First-principles data

[derived from AMSET without the carriers' screening of phonons (r2SCAN's bands fitted to HSE06's, with spin-orbit coupling), and from the phonons' Boltzmann equation (r2SCAN)] CuMg2GaSe4 (I-42m): peak figure of merit with holes at 600 K for the lattice scaled from 300 K = 0.175
[derived from AMSET without the carriers' screening of phonons (r2SCAN's bands fitted to HSE06's, with spin-orbit coupling), and from the phonons' Boltzmann equation (r2SCAN)] HgBeTe₂ (I4̄2d, #122): peak figure of merit with holes at 600 K for the lattice scaled from 300 K = 0.577